* hexagonal TcBa3N3 [No. 176]: r2SCAN+rVV10 density ρ 5.63 g cm⁻³, E_hull (compound itself excluded from the hull) -12 meV per atom, cohesive energy (E_coh) 4.80 eV/atom, DOS at the Fermi level 0.09 per eV per atom
* monoclinic NiPdSi2 [No. 11], Ga substitutional on Si (8-fold site), 12.5% Ga-doped: DFT (PBE) lattice parameter along the a axis 5.500 Å, b-axis length 3.348 Å, lattice parameter c 6.004 Å, mean distance between the dopant and its 8 nearest neighbours 2.583 Å, volume change per atom 0.952 %
* Sr2CuFeO4 [P4/mmm]: r2SCAN+rVV10 density ρ 5.12 g cm⁻³, E_hull (compound itself excluded from the hull) 63 meV per atom, cohesive energy (E_coh) 5.25 eV/atom
* monoclinic ReLiO4 [No. 13]: r2SCAN+rVV10 density ρ 6.65 g cm⁻³, E_hull (compound itself excluded from the hull) 18 meV per atom, cohesive energy (E_coh) 5.48 eV/atom [measured: ReLiO4 (phase not stated): density = 4.61 g/cm³]
* rhombohedral Ru4Ba7O15Br2 [No. 166]: r2SCAN meta-GGA (remark: the magnetic order is undecided) maximum local moment m_max 1.40 μ_B, μ_0M_s 0.05 T, magnitude of the spin polarisation P at the Fermi energy 100 %, lowest energy among non-FM spin configurations, referenced to FM -16 meV per magnetic atom
* tetragonal BeLiF3 [No. 114]: r2SCAN+rVV10 formation energy -3.36 eV/atom [measured: BeLiF3 (phase not stated): formation enthalpy = -394.5 kcal/mol (298 K)]
* Cs2LiInF6 [Fm-3m]: HSE06 hybrid DFT calculated lowest direct bandgap 7.74 eV
* hexagonal Ga2CaN2 [No. 187]: HSE06 hybrid DFT magnetic moment 0.00 Bohr magnetons per atom
* trigonal CoVP2 [No. 164], NM calculation: r2SCAN meta-GGA density ρ 5.67 g cm⁻³, cohesive energy (E_coh) 4.71 eV/atom, DOS at the Fermi level 0.60 per eV per atom
* tetragonal Be4NiFeMn2 [No. 123]: r2SCAN meta-GGA maximum local moment m_max 2.95 μ_B, μ_0M_s 1.17 T, magnitude of the spin polarisation P at the Fermi energy 4 %, lowest energy among non-FM spin configurations, referenced to FM 74 meV per magnetic atom
* Na2ZnF6 [Fm-3m]: r2SCAN meta-GGA maximum local moment m_max 0.44 μ_B, μ_0M_s 0.00 T, lowest energy among non-FM spin configurations, referenced to FM -13 meV per magnetic atom
* epsilon-TiH2, under an applied pressure of 3 GPa: AM05 density of states N(E) averaged over approximately EF ± 0.2 eV 0.354 states/eV per atom
* cubic NaCsGeF6 [No. 216]: r2SCAN meta-GGA formation energy -2.92 eV/atom
* cubic perovskite BaLiF3, +1% strain applied along the [001] axis: WC calculated Eg 6.49 eV [measured: unstrained BaLiF3 (Pm-3m): band gap = 9.8 eV]
* orthorhombic FeLiO2 [No. 58]: r2SCAN+U atomic volume 8.7 A^3/atom
* Zn2SSe [P3m1]: DFT (PBEsol) compression modulus 72 GPa